compound	symmetry	functional	average atomic basin volume of tin from Bader analysis [Å3]	average atomic basin volume of molybdenum from Bader analysis [Å3]	average atomic basin volume of oxygen from Bader analysis [Å3]
Sn<sub>2</sub>MoO<sub>6</sub>	No. 136	r2SCAN+U	9.9	10.6	12.8